Simulation summary

Formula & Symmetry & Method & Result \\
\hline
orthorhombic PtSi & Pnma & PET-MAD-S 1.6 (machine-learned potential) & unit-cell volume (8 atoms) 121.3 Å³ \\
rhombohedral cesium silver telluride (CsAgTe) & R3m & r2SCAN+rVV10 & unit-cell volume (hexagonal axes) 349.4 Å³; number of formula units Z 3; volume per atom 38.82 Å³ \\
Ra3Ru2O7 & I4/mmm & r2SCAN meta-GGA & unit-cell volume 364.8 Å³; number of atoms in the cell 24 \\
hexagonal scandium titanium phosphide (ScTi$_{4}$P$_{5}$) & P6$_{3}$/mmc & r2SCAN+rVV10 & unit-cell volume (20 atoms) 319.8 Å³ \\
hexagonal GeOSn & P6$_{3}$mc & r2SCAN+rVV10 & unit-cell volume (Z = 2) 155.0 Å³ \\
CaHSCl & P63mc & GGA-PBEsol & unit-cell volume (Z = 2) 187.1 Å³; volume per atom 23.39 Å³ \\
tetragonal intermetallic PtFeCo$_{3}$Ni$_{3}$ & P4mm & MACE-MPA-0 (machine-learned potential) & unit-cell volume 94.33 Å³; number of formula units Z 1 \\
tetragonal calcium silver titanium sulfide (CaAg$_{2}$TiS$_{4}$) & I-4 & r2SCAN meta-GGA & unit-cell volume (Z = 2) 393.2 Å³; volume per atom 24.58 Å³ \\
rhombohedral magnesium palladium fluoride (MgPdF$_{6}$) & R-3 & r2SCAN meta-GGA & unit-cell volume (hexagonal axes) 288.0 Å³; number of formula units Z 3; volume per atom 12.00 Å³ \\
rock-salt zirconium carbide & - & revPBE & unit-cell volume (8 atoms) 105.6 Å³ \\
orthorhombic tantalum digermanide (TaGe$_{2}$) & Fddd & MS2 & unit-cell volume (Z = 8) 379.3 Å³ \\
LaPdBi & P63mc & r2SCAN+rVV10 & unit-cell volume (6 atoms) 155.9 Å³; volume per atom 25.98 Å³ \\